Simulation summary

## Hf2ReAl (space group Fm-3m, #225)
DFT (r2SCAN) results
conventional cell volume (Z = 4): 288.3 Å³